Simulation summary

Ni3 Se4 V1 (space group P-43m) by GGA-PBEsol -> DOS within ~0.2 eV of EF 1.194 states/eV per atom
C15b MgCu4Sn, -2.25% [001] uniaxial strain by vdW-DF-cx -> DOS within ~0.2 eV of EF 0.147 states/eV per atom